First-principles data

r2SCAN run on FeCo4Al3 (P4/mmm) finished: average volume per atom = 11.4 Å³/atom
PBEsol run on Rh7Zn5B3 (Pmma) finished: TCR at 300 K = 0.38 % per K, ρ(77 K) = 2.2 μΩ cm, 300 K resistivity of a 8 nm line along the most conductive of the three axes = 15 μΩ cm, current-weighted MFP at 300 K = 12 nm, Drude lifetime τD at T = 300 K = 22 fs, carrier thermal conductivity at 300 K according to the Wiedemann–Franz law = 48 W/(m·K)
HSE06 run on Zr3InB4 (Pmmm) finished: elastic-constant Debye temperature TD = 556.9 K
r²SCAN+rVV10 run on C12H10F3N3O (P-1) finished: EFG Vzz (O) = -14.1 ×10²¹ V/m², EFG asymmetry parameter η at the O site = 0.36, magnitude of the O quadrupole coupling constant = 8.71 MHz, highest pure quadrupole resonance frequency of oxygen = 2.55 MHz
r²SCAN+U run on CrPO4 (Pnma) finished: net magnetic moment μ = 0.50 μB per atom
r²SCAN+rVV10 run on cubic LaNi2(110) on perovskite GdGaO3(100) (remark: this method failed a lab check: work of separation) finished: W_sep = 2.33 J m⁻²
r²SCAN with HSE06 band edges run on SrCu2O4 (I41/a), C on O's site (remark: further charges may be stable) finished: no. of unpaired electrons for defect charge +1 = 1
r2SCAN run on Sr3Cu4Ag2 (C2/m) finished: absorption cross section per particle volume (C_abs/V) for a small sphere immersed in water, 400 to 700 nm = 27 μm²/μm³, absorption cross section per particle volume (C_abs/V) for a small sphere immersed in water, 700 to 1350 nm = 9.3 μm²/μm³
HSE06+SOC run on Al2BiSb (I-42d), free holes finished: thermoelectric power at 900 K and a carrier density of 1e+18 cm⁻³ = 526 μV K⁻¹, thermoelectric power at 900 K and a carrier density of 1e+19 cm⁻³ = 367 μV K⁻¹, thermoelectric power at 900 K and a carrier density of 1e+20 cm⁻³ = 183 μV K⁻¹
r2SCAN run on Ba3RhC4 (C2/m) finished: ħω_p = 2.40 eV, vF,rms = 3.40 ×10⁵ m/s, ρλ = 31.3 ×10⁻¹⁶ Ω m², smallest principal plasma frequency = 1.88 eV, ħω_p (max) = 2.71 eV, ρ0λ along the best axis = 25.7 ×10⁻¹⁶ Ω m²
PBEsol run on TiTa2NiSi4 (Pmm2) finished: frequency of the lowest Γ-point optical mode (negative values denote imaginary frequencies) = 85.30 cm-1
r²SCAN+U run on Fe2Ti3W(PO4)6 (P1) finished: elastic modulus c44 = 47.7 GPa, elastic modulus c55 = 54.3 GPa, elastic modulus c66 = 43.9 GPa, elastic modulus c14 = -1.1 GPa, elastic modulus c15 = -7.3 GPa, elastic modulus c16 = -2.1 GPa
r2SCAN run on ordered Mg0.75Zn0.25O (P4/mmm), for T = 600 K finished: wavenumber below which vibrational modes carry 50% of the heat current = 88 cm-1, wavenumber below which vibrational modes carry 90% of the heat current = 383 cm-1
r²SCAN+rVV10 run on RbNb4Br11 (Pmma), (001) face, outermost layer a half-occupied layer of Rb, subsurface Br finished: displacement of surface rubidium atoms away from the middle of the slab = -0.80 Å
r²SCAN+rVV10 run on C36H34N2NiO6 (P-1) finished: μ0M = 0.031 T
HSE06 run on B-Ta2O5 (C2/c), zirconium on the tantalum site (ZrTa) finished: ε(1+/1−) − Ev = 0.92 eV, Ec − ε(1+/1−) = 3.78 eV